With r²SCAN+rVV10, we obtain for V2Sn2PtSe10 in Cm a cell volume V of 692.9 Å³ and a number of atoms in the cell of 30.

With DFT (r2SCAN), we obtain for ZnSrBaTeO6 in Cm a cell volume V of 261.3 Å³ and a number of formula units Z of 2.

With r²SCAN+rVV10, we obtain for C12H12Cu2N2O10 in P-1 a cell volume V (Z = 1) of 333.6 Å³.

Calculations on Zn2MgGd in Fm-3m with DFT (r2SCAN) yield a cell volume V (16 atoms) of 318.2 Å³.

With MACE-MPA-0 (machine-learned potential), we obtain for NiAu2Ag3Pd6In3 in Cm a cell volume V (Z = 2) of 523.0 Å³.

Calculations on BiSb3Se2Te3S in Cm with MACE-MPA-0+D3(BJ) (machine-learned potential) yield a cell volume V (20 atoms) of 588.6 Å³.

With DFT (r2SCAN), we obtain for InNi2Y2 in Cmmm a cell volume V of 203.3 Å³, a number of atoms in the cell of 10 and a volume per atom of 20.33 Å³.

Calculations on B2 IrAl in Pm-3m with PET-MAD-S 1.6 (machine-learned potential) yield a cell volume V (2 atoms) of 26.94 Å³ and a volume per atom of 13.47 Å³.

Calculations on chalcopyrite zinc tin arsenide with r²SCAN+D3(BJ) yield a cell volume V (Z = 4) of 398.1 Å³.

With DFT (r2SCAN), we obtain for TaZrSiBO8 in I-4m2 a cell volume V of 236.9 Å³ and a number of formula units Z of 2.

Calculations on LaSbSiO6 in P-6c2 with HSEsol yield a cell volume V of 221.4 Å³ and a number of atoms in the cell of 18.

With DFT (r2SCAN), we obtain for Li2ZnO2 in P21/m a cell volume V (10 atoms) of 105.2 Å³.

With DFT (r2SCAN), we obtain for AgRuY2 in P4/mmm a cell volume V of 87.00 Å³, a number of formula units Z of 1 and a volume per atom of 21.75 Å³.

With DFT (r2SCAN), we obtain for Ru4GeSi3 in R3 a cell volume V (hexagonal axes) of 320.2 Å³, a number of atoms in the cell of 24 and a volume per atom of 13.34 Å³.

Calculations on GeSn2SSe2 in P3m1 with DFT (LDA) yield a cell volume V of 139.3 Å³ and a number of atoms in the cell of 6.

Calculations on InAgNa4H8 in Cmmm with WC (remark: doubtful: it relaxed to a cell whose proportions differ from the given one's by over 8%) yield a cell volume V of 395.8 Å³, a number of formula units Z of 2 and a volume per atom of 14.14 Å³.

With MACE-MPA-0+D3(BJ) (machine-learned potential), we obtain for In3GaAs2Bi2 in P-4m2 a cell volume V of 253.3 Å³ and a number of formula units Z of 1.

With HSE06+D3, we obtain for SbPS in P1 a cell volume V of 160.3 Å³ and a number of formula units Z of 2.

Calculations on ScBN2 in P-6m2 with rev-vdW-DF2 yield a cell volume V (4 atoms) of 56.77 Å³.

With DFT (r2SCAN), we obtain for Ba10InAl10Sb in Pmm2 a cell volume V of 717.9 Å³, a number of atoms in the cell of 22 and a volume per atom of 32.63 Å³.

Calculations on Zn2SSe in I-42d with DFT (r2SCAN) yield a cell volume V of 337.4 Å³ and a number of formula units Z of 4.

With r²SCAN+rVV10, we obtain for Ni3ZrGe2 in C2/m a cell volume V of 493.6 Å³ and a number of formula units Z of 6.

With r²SCAN+rVV10, we obtain for AlGa4PN6 in R3 a cell volume V (hexagonal axes, 36 atoms) of 400.8 Å³.

Calculations on Cd2Mg2S3Se in Cm with PET-OMat-S (machine-learned potential) yield a cell volume V of 407.6 Å³, a number of atoms in the cell of 16 and a volume per atom of 25.47 Å³.